Simulation summary

Compound & Space group & Functional & Number of electrons in occupied 3d states per Fe atom & Centroid of the occupied Fe 3d PDOS (E$_{F}$ = 0) [eV] & Number of electrons in occupied 4d states per Pd atom & Centroid of the occupied Pd 4d PDOS (E$_{F}$ = 0) [eV] & Number of electrons in occupied 3d states per Zn atom & Centroid of the occupied Zn 3d PDOS (E$_{F}$ = 0) [eV] \\
\hline
ZnPd$_{4}$Fe & P4/mmm & r2SCAN & 6.4 & -3.90 & 9.4 & -2.82 & 10 & -7.14 \\